| compound | symmetry | case | method | remark | result |
|---|---|---|---|---|---|
| SrAlGeF | P4/nmm, #129 | holes | HSE06+SOC | - | S at carrier concentration 1e+18 cm⁻³ and T = 600 K 51 μV K⁻¹; S at carrier concentration 1e+19 cm⁻³ and T = 600 K 54 μV K⁻¹; S at carrier concentration 1e+20 cm⁻³ and T = 600 K 80 μV K⁻¹; S at carrier concentration 1e+21 cm⁻³ and T = 600 K 63 μV K⁻¹ |
| KH4C2PO6 | P21, #4 | holes | r2SCAN+SOC | The holes are so heavy that they may hop rather than move in bands, which the calculation assumes | S at carrier concentration 1e+18 cm⁻³ and T = 600 K 804 μV K⁻¹; S at carrier concentration 1e+19 cm⁻³ and T = 600 K 606 μV K⁻¹; S at carrier concentration 1e+20 cm⁻³ and T = 600 K 407 μV K⁻¹; S at carrier concentration 1e+21 cm⁻³ and T = 600 K 206 μV K⁻¹ |
| Cs3As2Cl9 | P-3m1 | holes | r2SCAN+SOC | - | S at carrier concentration 1e+18 cm⁻³ and T = 600 K 609 μV K⁻¹; S at carrier concentration 1e+19 cm⁻³ and T = 600 K 412 μV K⁻¹; S at carrier concentration 1e+20 cm⁻³ and T = 600 K 218 μV K⁻¹; S at carrier concentration 1e+21 cm⁻³ and T = 600 K 58 μV K⁻¹ |
| ZnInGaTe2Se2 | C2 | electrons | r2SCAN+SOC | - | S at carrier concentration 1e+18 cm⁻³ and T = 600 K -441 μV K⁻¹; S at carrier concentration 1e+19 cm⁻³ and T = 600 K -250 μV K⁻¹; S at carrier concentration 1e+20 cm⁻³ and T = 600 K -96 μV K⁻¹ |
| ordered RuSe0.5S1.5 | P21, #4 | conduction-band electrons | HSE06+SOC | - | S at carrier concentration 1e+18 cm⁻³ and T = 600 K -458 μV K⁻¹; S at carrier concentration 1e+19 cm⁻³ and T = 600 K -264 μV K⁻¹; S at carrier concentration 1e+20 cm⁻³ and T = 600 K -100 μV K⁻¹ |
| HgGeSe | Pmn21, #31 | holes | HSE06+SOC | - | S at carrier concentration 1e+18 cm⁻³ and T = 600 K 137 μV K⁻¹; S at carrier concentration 1e+19 cm⁻³ and T = 600 K 407 μV K⁻¹; S at carrier concentration 1e+20 cm⁻³ and T = 600 K 230 μV K⁻¹; S at carrier concentration 1e+21 cm⁻³ and T = 600 K 83 μV K⁻¹ |
| barite-type BaBeF4 | - | conduction-band electrons | r2SCAN+SOC | - | S at carrier concentration 1e+18 cm⁻³ and T = 600 K -505 μV K⁻¹; S at carrier concentration 1e+19 cm⁻³ and T = 600 K -309 μV K⁻¹; S at carrier concentration 1e+20 cm⁻³ and T = 600 K -132 μV K⁻¹ |
| cinnabar HgTe | - | conduction-band electrons | HSE06+SOC | - | S at carrier concentration 1e+18 cm⁻³ and T = 600 K -516 μV K⁻¹; S at carrier concentration 1e+19 cm⁻³ and T = 600 K -327 μV K⁻¹; S at carrier concentration 1e+20 cm⁻³ and T = 600 K -173 μV K⁻¹; S at carrier concentration 1e+21 cm⁻³ and T = 600 K -65 μV K⁻¹ |
| AcOBr | P4/nmm, #129 | holes | r2SCAN+SOC | - | S at carrier concentration 1e+18 cm⁻³ and T = 600 K 675 μV K⁻¹; S at carrier concentration 1e+19 cm⁻³ and T = 600 K 478 μV K⁻¹; S at carrier concentration 1e+20 cm⁻³ and T = 600 K 294 μV K⁻¹; S at carrier concentration 1e+21 cm⁻³ and T = 600 K 153 μV K⁻¹ |
| Al4GeS7 | Pmn21, #31 | holes | r2SCAN+SOC | - | S at carrier concentration 1e+18 cm⁻³ and T = 600 K 766 μV K⁻¹; S at carrier concentration 1e+19 cm⁻³ and T = 600 K 568 μV K⁻¹; S at carrier concentration 1e+20 cm⁻³ and T = 600 K 369 μV K⁻¹; S at carrier concentration 1e+21 cm⁻³ and T = 600 K 167 μV K⁻¹ |
| BaAsS2 | P21/c, #14 | holes | HSE06+SOC | - | S at carrier concentration 1e+18 cm⁻³ and T = 600 K 702 μV K⁻¹; S at carrier concentration 1e+19 cm⁻³ and T = 600 K 503 μV K⁻¹; S at carrier concentration 1e+20 cm⁻³ and T = 600 K 305 μV K⁻¹; S at carrier concentration 1e+21 cm⁻³ and T = 600 K 104 μV K⁻¹ |
| cubic SrZrO3 | - | holes | r2SCAN+SOC | - | S at carrier concentration 1e+18 cm⁻³ and T = 600 K 809 μV K⁻¹; S at carrier concentration 1e+19 cm⁻³ and T = 600 K 611 μV K⁻¹; S at carrier concentration 1e+20 cm⁻³ and T = 600 K 413 μV K⁻¹; S at carrier concentration 1e+21 cm⁻³ and T = 600 K 219 μV K⁻¹ |
| trigonal TbH3 | - | holes | r2SCAN+SOC | The undoped crystal's own electrons and holes change the coefficient by 10 μV/K or more up to 10¹⁹ per cm³ at 300 K, up to 10¹⁹ at 600 K and up to 10²⁰ at 900 K, and the second set's often at heavier doping and lower temperature too. Those values hang on the gap, and on giving electrons and holes the same relaxation time. r2SCAN can close a real gap. In the DFT code and without spin-orbit coupling, HSE06 gives these bands a gap of 0.27 eV | S at carrier concentration 1e+18 cm⁻³ and T = 600 K 22 μV K⁻¹; S at carrier concentration 1e+19 cm⁻³ and T = 600 K 70 μV K⁻¹; S at carrier concentration 1e+20 cm⁻³ and T = 600 K 90 μV K⁻¹ |
| CsTcO4 | Pnma, #62 | holes | r2SCAN+SOC | The holes are so heavy that they may hop rather than move in bands, which the calculation assumes | S at carrier concentration 1e+18 cm⁻³ and T = 600 K 876 μV K⁻¹; S at carrier concentration 1e+19 cm⁻³ and T = 600 K 677 μV K⁻¹; S at carrier concentration 1e+20 cm⁻³ and T = 600 K 479 μV K⁻¹; S at carrier concentration 1e+21 cm⁻³ and T = 600 K 282 μV K⁻¹ |
| Ag5(PO4)Te | P4/nmm, #129 | holes | HSE06+SOC | - | S at carrier concentration 1e+18 cm⁻³ and T = 600 K 654 μV K⁻¹; S at carrier concentration 1e+19 cm⁻³ and T = 600 K 456 μV K⁻¹; S at carrier concentration 1e+20 cm⁻³ and T = 600 K 265 μV K⁻¹; S at carrier concentration 1e+21 cm⁻³ and T = 600 K 108 μV K⁻¹ |
| langasite-type Sr3Al3TaSi2O14 | - | conduction-band electrons | HSE06+SOC | - | S at carrier concentration 1e+18 cm⁻³ and T = 600 K -774 μV K⁻¹; S at carrier concentration 1e+19 cm⁻³ and T = 600 K -576 μV K⁻¹; S at carrier concentration 1e+20 cm⁻³ and T = 600 K -377 μV K⁻¹; S at carrier concentration 1e+21 cm⁻³ and T = 600 K -173 μV K⁻¹ |
| cinnabar-type HgSe | - | holes | r2SCAN+SOC | The undoped crystal's own electrons and holes change the coefficient by 10 μV/K or more up to 10¹⁸ per cm³ at 900 K, and the second set's often at heavier doping and lower temperature too. Those values hang on the gap, and on giving electrons and holes the same relaxation time. r2SCAN usually makes a gap too narrow. HSE06 gives these bands a gap of 1.40 eV | S at carrier concentration 1e+18 cm⁻³ and T = 600 K 703 μV K⁻¹; S at carrier concentration 1e+19 cm⁻³ and T = 600 K 505 μV K⁻¹; S at carrier concentration 1e+20 cm⁻³ and T = 600 K 307 μV K⁻¹; S at carrier concentration 1e+21 cm⁻³ and T = 600 K 125 μV K⁻¹ |
| KLiSi2O5 | P21, #4 | holes | r2SCAN+SOC | The holes are so heavy that they may hop rather than move in bands, which the calculation assumes | S at carrier concentration 1e+18 cm⁻³ and T = 600 K 844 μV K⁻¹; S at carrier concentration 1e+19 cm⁻³ and T = 600 K 646 μV K⁻¹; S at carrier concentration 1e+20 cm⁻³ and T = 600 K 447 μV K⁻¹; S at carrier concentration 1e+21 cm⁻³ and T = 600 K 246 μV K⁻¹ |
| CuInTeS | Cc, #9 | conduction-band electrons | HSE06+SOC | - | S at carrier concentration 1e+18 cm⁻³ and T = 600 K -320 μV K⁻¹; S at carrier concentration 1e+19 cm⁻³ and T = 600 K -145 μV K⁻¹; S at carrier concentration 1e+20 cm⁻³ and T = 600 K -58 μV K⁻¹ |
| MgB7 | Imma, #74 | conduction-band electrons | r2SCAN+SOC | - | S at carrier concentration 1e+18 cm⁻³ and T = 600 K -654 μV K⁻¹; S at carrier concentration 1e+19 cm⁻³ and T = 600 K -456 μV K⁻¹; S at carrier concentration 1e+20 cm⁻³ and T = 600 K -258 μV K⁻¹; S at carrier concentration 1e+21 cm⁻³ and T = 600 K -75 μV K⁻¹ |
| Sr2TeF2 | I4/mmm, #139 | conduction-band electrons | HSE06+SOC | - | S at carrier concentration 1e+18 cm⁻³ and T = 600 K -669 μV K⁻¹; S at carrier concentration 1e+19 cm⁻³ and T = 600 K -471 μV K⁻¹; S at carrier concentration 1e+20 cm⁻³ and T = 600 K -274 μV K⁻¹; S at carrier concentration 1e+21 cm⁻³ and T = 600 K -91 μV K⁻¹ |
| LiH2PO4 | Pna21 | holes | r2SCAN+SOC | The holes are so heavy that they may hop rather than move in bands, which the calculation assumes | S at carrier concentration 1e+18 cm⁻³ and T = 600 K 822 μV K⁻¹; S at carrier concentration 1e+19 cm⁻³ and T = 600 K 623 μV K⁻¹; S at carrier concentration 1e+20 cm⁻³ and T = 600 K 425 μV K⁻¹; S at carrier concentration 1e+21 cm⁻³ and T = 600 K 224 μV K⁻¹ |
| Ca3Te2S | P-3m1, #164 | holes | HSE06+SOC | - | S at carrier concentration 1e+18 cm⁻³ and T = 600 K 484 μV K⁻¹; S at carrier concentration 1e+19 cm⁻³ and T = 600 K 290 μV K⁻¹; S at carrier concentration 1e+20 cm⁻³ and T = 600 K 124 μV K⁻¹; S at carrier concentration 1e+21 cm⁻³ and T = 600 K 46 μV K⁻¹ |
| BaPtGe | P213, #198 | holes | r2SCAN+SOC | The undoped crystal's own electrons and holes change the coefficient by 10 μV/K or more up to 10²¹ per cm³ at 300 K, up to 10²¹ at 600 K and up to 10²¹ at 900 K, and the second set's often at heavier doping and lower temperature too. Those values hang on the overlap, and on giving electrons and holes the same relaxation time. HSE06 gives these bands no gap | S at carrier concentration 1e+18 cm⁻³ and T = 600 K 11 μV K⁻¹; S at carrier concentration 1e+19 cm⁻³ and T = 600 K 11 μV K⁻¹; S at carrier concentration 1e+20 cm⁻³ and T = 600 K 11 μV K⁻¹; S at carrier concentration 1e+21 cm⁻³ and T = 600 K 12 μV K⁻¹ |
| Ti2Ru3As2 | R3m, #160 | conduction-band electrons | r2SCAN+SOC | The undoped crystal's own electrons and holes change the coefficient by 10 μV/K or more up to 10¹⁹ per cm³ at 600 K and up to 10²⁰ at 900 K, and the second set's often at heavier doping and lower temperature too. Those values, of which some even have their sign reversed, hang on the gap, and on giving electrons and holes the same relaxation time. r2SCAN usually makes a gap too narrow. HSE06 gives these bands a gap of 0.86 eV | S at carrier concentration 1e+18 cm⁻³ and T = 600 K -271 μV K⁻¹; S at carrier concentration 1e+19 cm⁻³ and T = 600 K -518 μV K⁻¹; S at carrier concentration 1e+20 cm⁻³ and T = 600 K -334 μV K⁻¹; S at carrier concentration 1e+21 cm⁻³ and T = 600 K -157 μV K⁻¹ |
| YCo3O6 | C2/m | electrons | HSE06+SOC | - | S at carrier concentration 1e+18 cm⁻³ and T = 600 K -772 μV K⁻¹; S at carrier concentration 1e+19 cm⁻³ and T = 600 K -574 μV K⁻¹; S at carrier concentration 1e+20 cm⁻³ and T = 600 K -377 μV K⁻¹; S at carrier concentration 1e+21 cm⁻³ and T = 600 K -191 μV K⁻¹ |
| BaCuAs | P63/mmc, #194 | conduction-band electrons | HSE06+SOC | - | S at carrier concentration 1e+18 cm⁻³ and T = 600 K 11 μV K⁻¹; S at carrier concentration 1e+19 cm⁻³ and T = 600 K -112 μV K⁻¹; S at carrier concentration 1e+20 cm⁻³ and T = 600 K -176 μV K⁻¹; S at carrier concentration 1e+21 cm⁻³ and T = 600 K -67 μV K⁻¹ |
| sapphire (Al2O3) | - | conduction-band electrons | HSE06+SOC | - | S at carrier concentration 1e+18 cm⁻³ and T = 600 K -461 μV K⁻¹; S at carrier concentration 1e+19 cm⁻³ and T = 600 K -267 μV K⁻¹; S at carrier concentration 1e+20 cm⁻³ and T = 600 K -101 μV K⁻¹ |
| ordered Cd0.5Zn0.5Te0.5Se0.5 | I212121, #24 | holes | r2SCAN+SOC | The undoped crystal's own electrons and holes change the coefficient by 10 μV/K or more up to 10¹⁸ per cm³ at 900 K, and the second set's often at heavier doping and lower temperature too. Those values hang on the gap, and on giving electrons and holes the same relaxation time. r2SCAN usually makes a gap too narrow. HSE06 gives these bands a gap of 1.41 eV | S at carrier concentration 1e+18 cm⁻³ and T = 600 K 567 μV K⁻¹; S at carrier concentration 1e+19 cm⁻³ and T = 600 K 372 μV K⁻¹; S at carrier concentration 1e+20 cm⁻³ and T = 600 K 196 μV K⁻¹; S at carrier concentration 1e+21 cm⁻³ and T = 600 K 76 μV K⁻¹ |
| PbSbO2Cl | Cmcm | electrons | HSE06+SOC | - | S at carrier concentration 1e+18 cm⁻³ and T = 600 K -451 μV K⁻¹; S at carrier concentration 1e+19 cm⁻³ and T = 600 K -257 μV K⁻¹; S at carrier concentration 1e+20 cm⁻³ and T = 600 K -97 μV K⁻¹ |
| K2Cd2O3 | P21/c, #14 | holes | r2SCAN+SOC | The undoped crystal's own electrons and holes change the coefficient by 10 μV/K or more up to 10¹⁸ per cm³ at 900 K, and the second set's often at heavier doping and lower temperature too. Those values hang on the gap, and on giving electrons and holes the same relaxation time. r2SCAN usually makes a gap too narrow. HSE06 gives these bands a gap of 1.93 eV | S at carrier concentration 1e+18 cm⁻³ and T = 600 K 727 μV K⁻¹; S at carrier concentration 1e+19 cm⁻³ and T = 600 K 530 μV K⁻¹; S at carrier concentration 1e+20 cm⁻³ and T = 600 K 336 μV K⁻¹; S at carrier concentration 1e+21 cm⁻³ and T = 600 K 162 μV K⁻¹ |
| ThSiS | I4/mmm, #139 | holes | r2SCAN+SOC | The undoped crystal's own electrons and holes change the coefficient by 10 μV/K or more up to 10²¹ per cm³ at 300 K, up to 10²¹ at 600 K and up to 10²¹ at 900 K, and the second set's often at heavier doping and lower temperature too. Those values hang on the overlap, and on giving electrons and holes the same relaxation time. r2SCAN can close a real gap. HSE06 gives these bands no gap | S at carrier concentration 1e+18 cm⁻³ and T = 600 K 61 μV K⁻¹; S at carrier concentration 1e+19 cm⁻³ and T = 600 K 61 μV K⁻¹; S at carrier concentration 1e+20 cm⁻³ and T = 600 K 62 μV K⁻¹; S at carrier concentration 1e+21 cm⁻³ and T = 600 K 40 μV K⁻¹ |